Calculated properties

hexagonal YPtAs (P6$_{3}$/mmc, No. 194)
functional: r2SCAN
main component V$_{zz}$ of the EFG tensor at As: -9.53 ×10²¹ V/m²
quadrupole asymmetry parameter for arsenic: 0.00
absolute value of the nuclear quadrupole coupling constant of arsenic: 71.7 MHz
maximum arsenic nuclear quadrupole resonance (NQR) frequency: 35.8 MHz

SnTe2 (P63mc), Bi substituting for Sn, 1 in 8
functional: HSE06+D3(BJ)
average DOS within approximately ±0.4 eV of the Fermi level: 0.369 states/eV per atom

orthorhombic BaGe (barium monogermanide) (Cmcm, No. 63)
functional: r2SCAN
free-carrier plasma frequency: 1.8 eV
rms Fermi velocity: 0.41 ×10⁶ m/s
density of states at the Fermi level for both spins: 0.25 per eV per atom
EPC constant λ: 0.18
electron–phonon transport coupling constant λ$_{tr}$: 0.20
energy below which phonons contribute 50% of the transport coupling constant λ$_{tr}$: 12 meV

tetragonal Ba$_{5}$Fe$_{3}$F$_{19}$ (I4/m, No. 87)
functional: r²SCAN+U
minimum Fe–F interatomic distance: 1.92 Å
shortest F–F bond length: 2.47 Å
minimum Ba–F interatomic distance: 2.49 Å

tetragonal La$_{2}$MgPd$_{4}$Sn$_{3}$ (P$\bar{4}$m2, No. 115)
functional: r2SCAN
per-atom electron population of the occupied Sn(5s) states: 1.4
barycentre of the filled part of the Sn 5s band referenced to the Fermi energy: -7.70 eV
per-atom electron population of the occupied Sn(5p) states: 2.9
barycentre of the filled part of the Sn 5p band referenced to the Fermi energy: -2.66 eV

W4Se5O3 (Cm)
functional: rev-vdW-DF2
hole conductivity effective mass (directional harmonic mean): 0.790 m_e

monoclinic MgGaTlSe$_{2}$Te$_{2}$ (C2, No. 5), +1.5% shear strain between [001] and [010]
functional: AM05
energy relative to the unstrained structure: 0.361 meV per atom
shearing stress (τ): 0.251 GPa

CaBiCuS3 (P21/m), holes
functional: r²SCAN + spin-orbit coupling
remark: The undoped crystal's own electrons and holes change the coefficient by 10 μV/K or more up to 10¹⁹ per cm³ at 600 K and up to 10²⁰ at 900 K, and the second set's often at heavier doping and lower temperature too. Those values, of which some even have their sign reversed, hang on the gap, and on giving electrons and holes the same relaxation time. r2SCAN usually makes a gap too narrow. HSE06 gives these bands a gap of 1.22 eV
Seebeck coefficient (1e+18 cm⁻³ doping, 300 K): 651 uV/K
Seebeck coefficient (1e+19 cm⁻³ doping, 300 K): 453 uV/K
Seebeck coefficient (1e+20 cm⁻³ doping, 300 K): 251 uV/K
Seebeck coefficient (1e+21 cm⁻³ doping, 300 K): 29 uV/K

orthorhombic InSbO$_{4}$ (indium antimonate) (Cmmm, No. 65), at 600 K
functional: r2SCAN
a-axis lattice thermal conductivity of a single 100 nm grain: 11 W m-1 K-1
intragrain lattice thermal conductivity along b for a grain size of 100 nm: 5.7 W m-1 K-1
κ$_{L}$ along c in a single 100 nm grain: 14 W m-1 K-1

hexagonal Pd$_{6}$ZnSb$_{2}$ (P$\bar{6}$2m, No. 189)
functional: r2SCAN
per-atom electron population of the occupied Sb(5p) states: 3.2
barycentre of the filled part of the Sb 5p band referenced to the Fermi energy: -4.36 eV

Cu2ZnSiTeSe3 (Cm)
functional: HSE06
optical permittivity ε$_{opt}$: 7.70
RI: 2.77
Δn: 0.095
normal-incidence reflectance below the band gap: 0.221
electronic polarisability: 29.6 Å³ per formula unit

monoclinic Ca$_{3}$Mg$_{7}$In$_{4}$ (C2/m, No. 12)
functional: r2SCAN
σ$_{abs}$/V for a small spherical nanoparticle in water at λ = 400–700 nm: 17 μm²/μm³
σ$_{abs}$/V for a small spherical nanoparticle in water at λ = 700–1350 nm: 4.3 μm²/μm³

hafnon (hafnium silicate), chlorine substitutional on oxygen, in the growth that favours it most
functional: r²SCAN with HSE06 band edges
midgap formation energy: 2.51 eV

K2AgSb (Cmcm), holes
functional: r²SCAN + spin-orbit coupling
remark: The undoped crystal's own electrons and holes change the coefficient by 10 μV/K or more up to 10¹⁸ per cm³ at 900 K, and the second set's often at heavier doping and lower temperature too. Those values hang on the gap, and on giving electrons and holes the same relaxation time. r2SCAN usually makes a gap too narrow. HSE06 gives these bands a gap of 1.67 eV
Seebeck coefficient (1e+18 cm⁻³ doping, 900 K): 795 uV/K
Seebeck coefficient (1e+19 cm⁻³ doping, 900 K): 608 uV/K
Seebeck coefficient (1e+20 cm⁻³ doping, 900 K): 410 uV/K
Seebeck coefficient (1e+21 cm⁻³ doping, 900 K): 218 uV/K

TaFeRuPt (Pmmm)
functional: r2SCAN
density of states at the Fermi energy including spin-orbit interaction: 0.45 per eV per atom
SOC-corrected cohesive energy: 6.27 eV per atom

CrGa2Te4 (P-3m1)
functional: r²SCAN+rVV10
remark: doubtful
lowest optical phonon frequency at Γ (imaginary shown as negative): 23.22 cm⁻¹

Zr4NiSi (I422)
functional: MACE-MPA-0 (machine-learned potential)
elastic stiffness constant C$_{44}$: 58.64 GPa
VRH Poisson's ratio: 0.311
longitudinal sound velocity v$_{l}$ (polycrystalline): 5.208 km/s
v$_{t}$ (polycrystal): 2.730 km/s
θ$_{D}$ from elastic constants: 341.0 K

tetragonal AgPbSeF (P4/nmm, No. 129), neutral interstitial hydrogen atom, 32-atom cell, from the pure elements
functional: HSE06
remark: doubtful: it includes the strain energy of another functional's geometry
formation energy: 1.93 eV

monoclinic Bi$_{3}$AsS$_{6}$ (P2$_{1}$/m, No. 11)
functional: r²SCAN+rVV10 shifted to the HSE06 gap
calculated E$_{onset}$ − E$_{g}$: 0.31 eV
photon energy hν at the 10 per micron onset of direct absorption: 1.99 eV
direct absorption coefficient at 589 nm: 8.8 per μm
ideal solar conversion efficiency of a 0.5 micron thick PV cell without phonon-assisted absorption: 24.6 %

tetragonal FeCu$_{2}$Al$_{3}$ (P4/mmm, No. 123)
functional: r2SCAN
per-atom electron population of the occupied Fe(3d) states: 7.2
barycentre of the filled part of the Fe 3d band referenced to the Fermi energy: -1.59 eV
per-atom electron population of the occupied Cu(3d) states: 9.7
barycentre of the filled part of the Cu 3d band referenced to the Fermi energy: -4.22 eV
per-atom electron population of the occupied Al(3p) states: 2.5
barycentre of the filled part of the Al 3p band referenced to the Fermi energy: -4.41 eV

rhombohedral Ba$_{3}$(AsO$_{4}$)$_{2}$ (barium arsenate) (R$\bar{3}$m, No. 166), fluorine substitutional on oxygen, site 6c at 0 0 0.33
functional: r²SCAN with HSE06 band edges
transition level (+/-) above E$_{v}$: 3.60 eV
transition level (+/-) below E$_{c}$: 2.68 eV

SrPtSn2Si (I4mm)
functional: r2SCAN
remark: metallic, and in good metals electrons carry most of the heat
B/G: 2.16
longitudinal sound velocity: 4.04 km/s
S-wave velocity V$_{S}$: 2.16 km/s
mean acoustic wave velocity: 2.42 km/s
Debye temperature (Θ$_{D}$): 251 K
minimum lattice thermal conductivity: 0.57 W m-1 K-1

orthorhombic Co$_{2}$Mn$_{3}$O$_{8}$ (Pmn2$_{1}$, No. 31)
functional: r²SCAN+U
modulus of rigidity: 68.3 GPa
elastic modulus: 180 GPa
ν: 0.32
crystal density: 5.18 g/cc
K: 160 GPa
A$_{U}$: 1.4
experimental value: density = 5.13 g/cm³ (orthorhombic)

tetragonal RaEuCuFeO$_{5}$ (P4mm, No. 99)
functional: r²SCAN+U
net spin moment: 0.00 μB/atom

Y2MgSn2 (Immm)
functional: r2SCAN
reflectance dip wavelength: 460 nm
reflectivity at the dip: 45 %

trigonal Mn$_{2}$RuTe$_{6}$ (P$\bar{3}$1m, No. 162)
functional: r²SCAN + spin-orbit coupling
m$_{orb}$(Mn) for M ∥ [1 $\bar{1}$ 0]: 0.047 μB

tetragonal Sc$_{2}$NiPdC (P4/mmm, No. 123)
functional: r2SCAN
ρλ product along the least favorable axis: 24.4 ×10⁻¹⁶ Ω m²

KFe2Mo2O10H3 (C2/m)
functional: r²SCAN+U
remark: has imaginary modes
most negative phonon frequency: -765 cm⁻¹
highest lattice vibrational frequency: 3595 cm⁻¹
highest Γ-point LO phonon wavenumber: 3595 cm⁻¹

tetragonal Y$_{2}$Pd$_{4}$AlSi$_{3}$ (P$\bar{4}$m2, No. 115)
functional: r2SCAN
ρλ product along the least favorable axis: 20.7 ×10⁻¹⁶ Ω m²

hexagonal MnTi$_{3}$O$_{8}$ (P6$_{3}$mc, No. 186)
functional: r²SCAN+U
energy above the convex hull: 101 meV per atom
crystal density: 4.11 g/cc

hexagonal Nd$_{3}$CuSnS$_{7}$ (P6$_{3}$, No. 173)
functional: r²SCAN shifted to the HSE06 gap
real part of the refractive index at 589 nm with the electric field perpendicular to c: 2.78
refractive index n in the crystallographic c direction at λ = 589 nm: 2.70

glassy W–Zr–Ta (60 at.% W, 26 at.% Zr and 14 at.% Ta)
functional: r2SCAN
remark: a learned potential made the glass; not converged
thermopower at room temperature: 1.8 uV/K